With r²SCAN+rVV10, we obtain for C18H36N8O8S2 [P-1, No. 2] a dE_g/dP of -56.7 meV/GPa, a calculated bandgap volume deformation potential α_V of 0.84 eV and a B of 14.8 GPa.
With r²SCAN+rVV10, we obtain for Ca2K2PSb [P4mm, No. 99] an electron band mass of 0.80 m₀.
With DFT-r2SCAN, we obtain for AlNa5O4 [Pbca, No. 61] an energy above the convex hull of 0.0 meV/atom, an E_coh of 4.02 eV per atom and a mass per unit volume of 2.59 g/cm³.
Calculations on holes in CaCuSe3Y [Cmcm, No. 63] with r²SCAN+SOC yield a thermopower S with 1e+18 carriers/cm³ at room temperature of 486 μV/K, a thermopower S with 1e+19 carriers/cm³ at room temperature of 294 μV/K, a thermopower S with 1e+20 carriers/cm³ at room temperature of 141 μV/K and a thermopower S with 1e+21 carriers/cm³ at room temperature of 50 μV/K.
Calculations on the (11-20) surface plane of BaF6Os [R-3, No. 148] (11.2-Å-thick slab) with DFT-HSE06 yield a maximum site-projected spin moment of 1.231 Bohr magnetons.
With DFT-r2SCAN, we obtain for CdO6Sb2 [P4_2/mnm, No. 136] a bulk modulus B of 186 GPa.
Calculations on CoGa2Mn [I4/mmm, No. 139] with DFT-r2SCAN yield a n(Ga 4p) per atom summed over filled states of 2.5 and a DOS-weighted average of E − E_F over occupied Ga 4p states of -4.27 eV.
With r²SCAN+rVV10 with HSE06 band edges, we obtain for In vacancy in InAlSb2 [P-4m2] a N_unpaired (q = -1) of 2, a N_unpaired (q = -2) of 1 and a N_unpaired (q = -3) of 0.00.